With DFT-PBEsol, we obtain for TaNbO5 in Pmn21, No. 31 a volume of the conventional unit cell (14 atoms) of 192.7 Å³.
Calculations on Ti2RuNi2Al5 in P4/mmm, No. 123 with DFT-r2SCAN yield a volume of the conventional unit cell of 138.7 Å³, a number of atoms in the cell of 10 and a volume per atom of 13.87 Å³.
Calculations on Co3Sb2O6 in P-1, No. 2 with r2SCAN+U yield a volume of the conventional unit cell of 180.1 Å³ and a number of formula units Z of 1.
With rev-vdW-DF2, we obtain for Zr2TiSn2Se10 in P3m1, No. 156 a volume of the conventional unit cell of 374.1 Å³, a number of formula units Z of 1 and a volume per atom of 24.94 Å³.
Calculations on In3PAsBi in Pm with DFT-PBE yield a volume of the conventional unit cell (Z = 2) of 380.6 Å³ and a volume per atom of 31.72 Å³.
Calculations on Ag3Ga2 in P-3m1, No. 164 with AM05 yield a volume of the conventional unit cell of 88.21 Å³ and a number of formula units Z of 1.
With PET-OMat-S (machine-learned potential), we obtain for Cd5S4Te in I-4m2, No. 119 a volume of the conventional unit cell of 560.1 Å³, a number of atoms in the cell of 20 and a volume per atom of 28.01 Å³.
With r2SCAN+D4, we obtain for HfSe2S in P21/m, No. 11 a volume of the conventional unit cell (8 atoms) of 180.6 Å³.
Calculations on Na3Al2Sn2Sb in Cmcm, No. 63 with r2SCAN+rVV10 yield a volume of the conventional unit cell (Z = 4) of 826.6 Å³.
With HSEsol, we obtain for SnF4 in I4/mmm, No. 139 a volume of the conventional unit cell of 131.7 Å³, a number of atoms in the cell of 10 and a volume per atom of 13.17 Å³.
With DFT-PBEsol, we obtain for InVC2 in R3m a volume of the conventional unit cell (hexagonal axes) of 163.5 Å³, a number of atoms in the cell of 12 and a volume per atom of 13.63 Å³.
Calculations on Au2TeS in Cmc21, No. 36 with AM05 (remark: doubtful: it relaxed to a cell whose proportions differ from the given one's by over 8%) yield a volume of the conventional unit cell of 371.8 Å³ and a number of atoms in the cell of 16.
With DFT-r2SCAN, we obtain for Fe6PbGe in P4/mmm, No. 123 a volume of the conventional unit cell (Z = 1) of 108.3 Å³ and a volume per atom of 13.54 Å³.
With DFT-HSE06, we obtain for CaFeBiHfO6 in R3, No. 146 (remark: not the ground state) a volume of the conventional unit cell (hexagonal axes, Z = 3) of 399.9 Å³.
Calculations on Mn6FeCo5 in Immm with DFT-PBEsol yield a volume of the conventional unit cell of 264.1 Å³, a number of formula units Z of 2 and a volume per atom of 11.00 Å³.
Calculations on PbTaS2 in P-6m2, No. 187 with DFT-PBE yield a volume of the conventional unit cell (Z = 1) of 89.16 Å³ and a volume per atom of 22.29 Å³.